With r2SCAN, we obtain for CaInGa (P6_3mc) an imaginary part of the interband dielectric function at 3 eV of 16 and an imaginary part of the interband dielectric function at 5 eV of 4.2.